{"compound": "GaAs₀.₈₁₂₅P₀.₀₆₂₅Sb₀.₁₂₅–Ge heterointerface, coherently strained to (110)-oriented GaAs", "method": "HSE06 with spin–orbit coupling", "remark": "this method failed a lab check: barrier for electrons", "conduction-band offset (second layer minus the first layer) [eV]": -0.026}
{"compound": "Si–Si₀.₅₉₃₇₅Ge₀.₃₄₃₇₅Sn₀.₀₆₂₅ heterointerface, coherently strained to (001)-oriented Si₀.₂₅Ge₀.₇₅", "method": "HSE06 with spin–orbit coupling", "conduction-band offset (second layer minus the first layer) [eV]": 0.436, "valence-band offset (first layer minus the second layer) [eV]": -0.211, "calculated E_g(first layer) [eV]": 0.627, "calculated E_g(second layer) [eV]": 0.853}
{"compound": "Al₀.₉₃₇₅Ga₀.₀₆₂₅As₀.₃₇₅Sb₀.₆₂₅–In₀.₇₅Ga₀.₂₅As₀.₈₇₅Sb₀.₁₂₅ heterointerface, coherently strained to (001)-oriented In₀.₇₅Al₀.₂₅As", "method": "HSE06 with spin–orbit coupling", "conduction-band offset (second layer minus the first layer) [eV]": -1.10, "valence-band offset (first layer minus the second layer) [eV]": -0.118, "calculated E_g(first layer) [eV]": 1.47, "calculated E_g(second layer) [eV]": 0.254}
{"compound": "In₀.₁₂₅Al₀.₇₅Ga₀.₁₂₅N–AlN heterointerface, coherently strained to (0001)-oriented AlN", "method": "HSE06 with spin–orbit coupling", "conduction-band offset (second layer minus the first layer) [eV]": 1.03, "calculated E_g(first layer) [eV]": 4.12, "calculated E_g(second layer) [eV]": 5.64}
{"compound": "Si₀.₉₆₈₇₅Ge₀.₀₃₁₂₅–Si₀.₇₁₈₇₅Ge₀.₂₈₁₂₅ heterointerface, coherently strained to (001)-oriented Si", "method": "HSE06 with spin–orbit coupling", "conduction-band offset (second layer minus the first layer) [eV]": 0.081, "valence-band offset (first layer minus the second layer) [eV]": -0.263, "calculated E_g(first layer) [eV]": 1.097, "calculated E_g(second layer) [eV]": 0.915}
{"compound": "GaAs/AlAs on In0.6875Al0.3125P(110)", "method": "HSE06 with spin–orbit coupling", "conduction-band offset (second layer minus the first layer) [eV]": 0.375, "valence-band offset (first layer minus the second layer) [eV]": 0.579, "calculated E_g(first layer) [eV]": 0.973, "calculated E_g(second layer) [eV]": 1.93, "measured": "the interface of AlAs with GaAs: valence band offset = 0.45 eV (in size, hole density versus spacer); the interface of GaAs with AlAs: conduction band offset = 0.29 eV (AlAs's edge is the higher, 300 K)"}
{"compound": "Al₀.₇₅Ga₀.₂₅Sb–Zn₀.₉₃₇₅Mg₀.₀₆₂₅Se₀.₁₈₇₅Te₀.₈₁₂₅ heterointerface, coherently strained to (110)-oriented GaSb", "method": "HSE06 with spin–orbit coupling", "remark": "this method failed a lab check: barrier for electrons", "conduction-band offset (second layer minus the first layer) [eV]": -0.241}
{"compound": "LaGaO3/La0.5Bi0.5Al0.25Sc0.75O3 on La0.5Bi0.5Al0.25Sc0.75O3(001)", "method": "a dielectric-dependent hybrid with spin–orbit coupling", "remark": "this method failed a lab check: barrier for electrons", "conduction-band offset (second layer minus the first layer) [eV]": -0.717}